- Au$_2$Al (space group Cmc2$_1$, #36): HISS volume of the conventional unit cell (12 atoms) 203.8 Å³, volume per atom 16.98 Å³
- Cs2TlAgBr6 (space group Fm-3m): PBE0 unit cell volume 1412 Å³, number of atoms in the cell 40, volume per atom 35.30 Å³
- Ru$_4$RhGa$_5$ (space group P4/mmm, #123): r2SCAN meta-GGA unit cell volume 134.8 Å³, number of atoms in the cell 10
- Sr2HfRuO6 (space group I4/m): SevenNet-0 (machine-learned potential) unit cell volume (20 atoms) 264.6 Å³, volume per atom 13.23 Å³
- CoNi$_2$As$_3$ (space group Cmc2$_1$, #36): DFT (PBE) unit cell volume (24 atoms) 339.8 Å³
- Hf$_3$O$_4$ (space group P2/m, #10): r2SCAN meta-GGA conventional cell volume (Z = 11) 1073 Å³
- antimony selenide iodide (space group Pnma, #62): rev-vdW-DF2 unit cell volume (Z = 4) 382.1 Å³
- ZnBe$_2$S$_3$ (space group Cmc2$_1$, #36): HSE06 hybrid DFT cell volume 383.5 Å³, number of formula units Z 4